Computed values

| Formula | Space group | Functional | Result | expt. |
|---|---|---|---|---|
| τ-manganese aluminum (MnAl) | - | r²SCAN | E_above_hull 0.0 meV per atom; cohesive energy per atom 3.73 eV per atom; Fermi-level density of states 0.36 per eV per atom; bare Sommerfeld coefficient 1.70 mJ/(mol K²); mass density 4.90 g cm⁻³ | MnAl (τ (L1_0), P4/mmm): density = 5.2 g/cm³ |
| tetragonal CrRh₅Pd₂ | I4/mmm | r²SCAN | E_above_hull 28 meV per atom; cohesive energy per atom 4.91 eV per atom; Fermi-level density of states 1.05 per eV per atom; bare Sommerfeld coefficient 19.84 mJ/(mol K²); mass density 11.63 g cm⁻³ | - |
| orthorhombic Au₃In₂Sn | Immm | r²SCAN | E_above_hull 60 meV per atom; cohesive energy per atom 3.23 eV per atom; Fermi-level density of states 0.36 per eV per atom; bare Sommerfeld coefficient 5.16 mJ/(mol K²); mass density 11.32 g cm⁻³; ΔH_f (incl. SOC) -0.170 eV per atom | - |
| rhombohedral Rb₃CeNp₃S₈ | R3̄m | r²SCAN+rVV10 | E_above_hull 14 meV per atom; cohesive energy per atom 5.04 eV per atom; Fermi-level density of states 0.55 per eV per atom; bare Sommerfeld coefficient 19.7 mJ/(mol K²); mass density 5.03 g cm⁻³; ΔH_f (incl. SOC) -1.935 eV per atom | - |
| ScHfTi2As2 | I4mm | r²SCAN | E_above_hull 8 meV per atom; cohesive energy per atom 5.30 eV per atom; Fermi-level density of states 0.41 per eV per atom; bare Sommerfeld coefficient 5.88 mJ/(mol K²); mass density 7.41 g cm⁻³; ΔH_f (incl. SOC) -1.049 eV per atom | - |
| monoclinic Na₂CdInO₄ | P2/m | r²SCAN | E_above_hull 54 meV per atom; cohesive energy per atom 3.62 eV per atom; Fermi-level density of states 0.29 per eV per atom; bare Sommerfeld coefficient 5.44 mJ/(mol K²); mass density 5.56 g cm⁻³ | - |
| CoGe3 | Cmce | r²SCAN | E_above_hull 140 meV per atom; cohesive energy per atom 4.00 eV per atom; Fermi-level density of states 0.39 per eV per atom; bare Sommerfeld coefficient 3.68 mJ/(mol K²); mass density 7.41 g cm⁻³ | - |
| cubic La₆Pb₂C | Fm3̄m | r²SCAN | E_above_hull 14 meV per atom; cohesive energy per atom 4.63 eV per atom; Fermi-level density of states 0.66 per eV per atom; bare Sommerfeld coefficient 14.13 mJ/(mol K²); mass density 7.59 g cm⁻³; ΔH_f (incl. SOC) -0.540 eV per atom | - |
| orthorhombic La₄Ge₂N | Cmce | r²SCAN | E_above_hull 50 meV per atom; cohesive energy per atom 5.08 eV per atom; Fermi-level density of states 0.58 per eV per atom; bare Sommerfeld coefficient 9.66 mJ/(mol K²); mass density 6.12 g cm⁻³ | - |
| BaAu4SnSb2 | P4/mmm | r²SCAN+rVV10 | E_above_hull 69 meV per atom; cohesive energy per atom 3.70 eV per atom; Fermi-level density of states 0.32 per eV per atom; bare Sommerfeld coefficient 5.92 mJ/(mol K²); mass density 10.7 g cm⁻³; ΔH_f (incl. SOC) -0.375 eV per atom | - |
| tetragonal CrFe₂Rh | I4̄m2 | r²SCAN | E_above_hull 110 meV per atom; cohesive energy per atom 4.60 eV per atom; Fermi-level density of states 0.60 per eV per atom; bare Sommerfeld coefficient 5.64 mJ/(mol K²); mass density 8.53 g cm⁻³ | - |
| tetragonal Sr₃Ru₄O₁₂ | I4/mmm | r²SCAN | E_above_hull 57 meV per atom; cohesive energy per atom 5.21 eV per atom; Fermi-level density of states 0.15 per eV per atom; bare Sommerfeld coefficient 6.6 mJ/(mol K²); mass density 6.07 g cm⁻³ | - |
| tetragonal Sr₂Ir₃ZnGe₄ | P4̄m2 | r²SCAN | E_above_hull 106 meV per atom; cohesive energy per atom 4.74 eV per atom; Fermi-level density of states 0.59 per eV per atom; bare Sommerfeld coefficient 13.9 mJ/(mol K²); mass density 9.61 g cm⁻³; ΔH_f (incl. SOC) -0.534 eV per atom | - |
| orthorhombic Sc₄Al₃Si | Pmm2 | r²SCAN | E_above_hull 96 meV per atom; cohesive energy per atom 4.45 eV per atom; Fermi-level density of states 0.78 per eV per atom; bare Sommerfeld coefficient 14.72 mJ/(mol K²); mass density 2.94 g cm⁻³ | - |
| Y3Sc2S7 | C2/m | r²SCAN | E_above_hull 13 meV per atom; cohesive energy per atom 5.75 eV per atom; Fermi-level density of states 0.12 per eV per atom; bare Sommerfeld coefficient 3.4 mJ/(mol K²); mass density 3.78 g cm⁻³ | - |
| monoclinic Tl₃GaCr₂Te₆ | C2/m | r²SCAN+rVV10 | E_above_hull 59 meV per atom; cohesive energy per atom 3.09 eV per atom; Fermi-level density of states 0.22 per eV per atom; bare Sommerfeld coefficient 6.4 mJ/(mol K²); mass density 7.59 g cm⁻³; ΔH_f (incl. SOC) -0.348 eV per atom | - |
| Cu5Al4 | I4/mmm | r²SCAN | E_above_hull 74 meV per atom; cohesive energy per atom 3.92 eV per atom; Fermi-level density of states 0.30 per eV per atom; bare Sommerfeld coefficient 6.39 mJ/(mol K²); mass density 6.11 g cm⁻³ | - |
| monoclinic RhSnS₄ | P2/m | r²SCAN+rVV10 | E_above_hull 99 meV per atom; cohesive energy per atom 4.06 eV per atom; Fermi-level density of states 0.41 per eV per atom; bare Sommerfeld coefficient 5.76 mJ/(mol K²); mass density 4.83 g cm⁻³; ΔH_f (incl. SOC) -0.454 eV per atom | - |
| rhombohedral MgIr₅ | R32 | r²SCAN | E_above_hull 95 meV per atom; cohesive energy per atom 6.32 eV per atom; Fermi-level density of states 1.17 per eV per atom; bare Sommerfeld coefficient 16.56 mJ/(mol K²); mass density 19.01 g cm⁻³; ΔH_f (incl. SOC) -0.105 eV per atom | - |
| AuV2Te6 | C2/m | r²SCAN+rVV10 | E_above_hull 62 meV per atom; cohesive energy per atom 3.52 eV per atom; Fermi-level density of states 0.39 per eV per atom; bare Sommerfeld coefficient 8.28 mJ/(mol K²); mass density 7.42 g cm⁻³; ΔH_f (incl. SOC) -0.320 eV per atom | - |
| orthorhombic PtSi₂ | Cmce | r²SCAN | E_above_hull 130 meV per atom; cohesive energy per atom 5.33 eV per atom; Fermi-level density of states 0.23 per eV per atom; bare Sommerfeld coefficient 1.62 mJ/(mol K²); mass density 8.99 g cm⁻³; ΔH_f (incl. SOC) -0.324 eV per atom | - |
| rhombohedral Mn₄Co₈Ga₃Si | R3̄m | r²SCAN | E_above_hull 1 meV per atom; cohesive energy per atom 4.29 eV per atom; Fermi-level density of states 0.50 per eV per atom; bare Sommerfeld coefficient 18.9 mJ/(mol K²); mass density 8.55 g cm⁻³ | - |
| tetragonal CaNi₄Al₈ | I4/mmm | r²SCAN | E_above_hull 28 meV per atom; cohesive energy per atom 4.35 eV per atom; Fermi-level density of states 0.30 per eV per atom; bare Sommerfeld coefficient 9.2 mJ/(mol K²); mass density 4.41 g cm⁻³ | - |
| monoclinic Sr₂In₂Sn₃ | C2/m | r²SCAN | E_above_hull 60 meV per atom; cohesive energy per atom 3.08 eV per atom; Fermi-level density of states 0.38 per eV per atom; bare Sommerfeld coefficient 6.30 mJ/(mol K²); mass density 5.95 g cm⁻³; ΔH_f (incl. SOC) -0.485 eV per atom | - |